First-principles data

When Hf$_2$Pd$_4$Sb$_4$Zr (Pm) is calculated with DFT-r2SCAN, the 5d-projected local density of states at the Fermi level per eV per hafnium atom is 0.29, the 4d-projected local density of states at the Fermi level per eV per zirconium atom is 0.29, the 4d-projected local density of states at the Fermi level per eV per palladium atom is 0.080, the 5s-projected local density of states at the Fermi level per eV per antimony atom is 0.008 and the 5p-projected local density of states at the Fermi level per eV per antimony atom is 0.092.
We ran r2SCAN+rVV10 on Lu6MoSb2 (P-62m) and found that its ρ × λ (worst axis) is 180 ×10⁻¹⁶ Ω m².
We ran DFT-r2SCAN on CaRhPdGa2 (I-4m2) and found that its L* (CIELAB colour) is 82, its CIELAB a* is -1, its CIE 1976 b* coordinate is 8 and its metric chroma C*$_{ab}$ is 8.
We ran DFT-r2SCAN on InLaRh$_2$ (P6$_3$/mmc) and found that its atomic volume is 20.8 Å3/atom.
When Ag$_2$Cl$_3$N (C2/m) is calculated with r2SCAN+rVV10, the ΔH$_f$ is -0.51 eV atom⁻¹.
We ran RPA+ on r2SCAN's orbitals on diffusion of O-site C via O vacancies in monoclinic hafnium oxide (q=0) (remark: this method missed its lab check) and found that its migration energy E$_m$ parallel to [0 1 0] is 2.87 eV.
When Ag5In2O6 (P-31m) is calculated with DFT-r2SCAN, the N(E$_F$) is 0.45 per eV per atom.
We ran DFT-HSE06 on the (1 1 $\bar{1}$) face of AsBe$_2$Ge$_2$P$_3$ (C2) (GeP-terminated, with BeP beneath, from the bulk band edges) and found that its surface ionisation energy is 5.71 eV.
When Cd$_3$O$_2$S (Cc) is calculated with DFT-r2SCAN, the average Cd Bader charge is 1.12 e, the average O Bader charge is -1.20 e and the average S Bader charge is -0.94 e.
When PtPd3Ge2Si2 (P4mm) is calculated with PET-OMat-S (machine-learned potential), the ΔH$_f$ is -0.47 eV atom⁻¹.
When Ba$_4$Ca$_5$ (I4/mmm) is calculated with DFT-r2SCAN, the per-atom electron population of the occupied Ba(5p) states is 6.0 and the centre of gravity of the occupied Ba 5p states with respect to the Fermi energy is -14.50 eV.
When Ca$_2$H$_2$Pt (I4/mmm) is calculated with DFT-HSE06, the volumetric mass density is 5.66 g cm⁻³ and the energy relative to competing phases is 89 meV/atom.
When Al$_7$Co$_2$Fe$_5$ (P2/m) (double counting: fixed, bands: r2scan, kelvin: 600) is calculated with r2SCAN+DMFT at 600 K with a fixed double counting, paramagnetic, the paramagnetic DMFT band gap is 0.0 eV, the largest persistent on-site moment along one axis in the paramagnetic DMFT solution is 0.80 μ_B and the largest equal-time local moment along one axis in DMFT is 1.76 μ_B.
When Ba2CuO3 (Immm) is calculated with GW (G0W0@r2SCAN), the calculated direct gap E$_g$^dir is 1.72 eV, the Z$_{VBM}$ is 0.67 and the Z(CBM) is 0.65.
When tungsten dioxide (WO$_2$) (Fm$\bar{3}$m) (+0.5% biaxial strain parallel to (001)) is calculated with DFT-HSE06, the lowest optical-branch frequency at the BZ center (negative for an imaginary mode) is -193.7 cm⁻¹.
We ran DFT-r2SCAN on AgCaCuGa$_2$ (I$\bar{4}$m2) and found that its atomic volume is 19.1 Å3/atom.
When BaMnP$_2$Se$_8$ (P$\bar{3}$) is calculated with DFT-HSE06, the calculated spin-resolved band gap (one channel) is 1.49 eV.
When the (103) surface of BaNiCuAs2 (I-4m2) (ending in Ni over As and, on the other side, ending in Cu over As) is calculated with DFT-r2SCAN, the average surface energy is 0.56 J/m^2 and the mean direction-averaged surface stress (tensile positive) is 0.4 N/m.
When CuIn$_2$NaTe$_4$ (I$\bar{4}$) (temperature: 600, bands: hse06, carriers: holes, doping: 19) is calculated with strained cells' levels (r2SCAN, without spin-orbit coupling), the hole deformation potential Ξ$_h$ is 1.0 eV.
We ran r2SCAN with HSE06 band edges on Pb incorporated on the C sublattice in 4H-silicon carbide (2b position, (x, y, z) = (1/3, 2/3, 0.44), growth chemical potentials giving the defect its lowest E$_{form}$) and found that its ΔE$_f$(q = +4) with the Fermi energy at the VBM is 6.82 eV, its ΔE$_f$(q = +3) with the Fermi energy at the VBM is 6.75 eV, its ΔE$_f$(q = +2) with the Fermi energy at the VBM is 7.20 eV, its ΔE$_f$(q = +1) with the Fermi energy at the VBM is 7.96 eV, its ΔE$_f$(q = 0) with the Fermi energy at the VBM is 9.24 eV and its ΔE$_f$(q = -1) with the Fermi energy at the VBM is 12.70 eV.
We ran DFT-r2SCAN on Mg$_2$PtZr (F$\bar{4}$3m) and found that its slope of E$_g$ versus pressure is 19.2 meV/GPa, its calculated volumetric deformation potential of the energy gap is -2.12 eV, its calculated direct-gap volume deformation potential a$_V$ is -1.29 eV and its bulk modulus B is 110 GPa.
When conduction electrons in AsBa$_2$BiCa$_2$O (I4mm) is calculated with HSE06 with spin–orbit coupling, the max. power factor/τ (T = 300 K) is 2.6 ×10¹⁰ W/(m K² s), the max. power factor/τ (T = 600 K) is 7.0 ×10¹⁰ W/(m K² s) and the max. power factor/τ (T = 900 K) is 12 ×10¹⁰ W/(m K² s).
When ErPrRb$_2$Te$_4$ (P2/m) is calculated with r2SCAN+rVV10, the atomic volume is 37.8 Å3/atom.
When Cu$_5$PdZn$_4$ (C2/m) is calculated with DFT-r2SCAN, the ΔH$_f$ is -0.17 eV atom⁻¹.